We ran vdW-DF-cx on C2H3P in Cmc2_1, #36 and found that its volume of the unit cell (24 atoms) is 319.7 Å³.